First-principles data

## CsInSe2 (space group C2/c)
r2SCAN meta-GGA results
volume of the unit cell (Z = 4): 615.7 Å³
volume per atom: 38.48 Å³

## ordered Cd0.5Hg0.5S (space group R3m)
Stillinger-Weber (force field) results
unit cell volume (hexagonal axes, 24 atoms): 599.6 Å³
volume per atom: 24.98 Å³

## LiCuS (space group P-6m2)
DFT (PBEsol) results
volume of the unit cell: 45.59 Å³
number of atoms in the cell: 3

## In3NAs2 (space group Imm2)
PW91 results
conventional cell volume: 289.0 Å³
number of atoms in the cell: 12
volume per atom: 24.09 Å³

## FrAgF5 (space group C2/m)
PET-MAD-S 1.6 (machine-learned potential) results
conventional cell volume (Z = 2): 257.1 Å³
volume per atom: 18.36 Å³

## spinel Zr3N4
PET-OMat-S (machine-learned potential) results
volume of the conventional unit cell (56 atoms): 768.7 Å³

## MnPt9Ga2 (space group P4/mmm)
r2SCAN meta-GGA results
unit cell volume: 179.4 Å³
number of atoms in the cell: 12

## PdBr2 (space group Pa-3)
DFT (PBEsol) results
unit cell volume: 260.3 Å³
number of atoms in the cell: 12
volume per atom: 21.69 Å³

## Zr3BeAlC4 (space group R3m)
r2SCAN+rVV10 results
volume of the unit cell (hexagonal axes, Z = 3): 314.8 Å³

## KSbO2 (space group C2/c)
r2SCAN meta-GGA results
conventional cell volume: 301.4 Å³
number of formula units Z: 4

## Ac2TcO5 (space group I4/m)
r2SCAN meta-GGA results
unit cell volume: 517.8 Å³
number of atoms in the cell: 32

## ScAlPAs (space group Cc)
r2SCAN meta-GGA results
volume of the unit cell (Z = 4): 389.1 Å³